Simulation summary

1. Cl7 Se1 Ti3 (P3, no. 143): r²SCAN+U+rVV10 total magnetic moment 3.00 μB per formula unit